DFT (PBEsol) run on V4N2PAs in No. 187 finished: lowest optical phonon at the zone centre (negative if imaginary) = 121.5 cm⁻¹, resistivity from phonons at 300 K (in the basal plane) = 34.68 μΩ cm, resistivity from phonons at 300 K (along c) = 43.86 μΩ cm, electron-phonon coupling constant λ = 0.658, electrons' mean free path at 300 K = 2.988 nm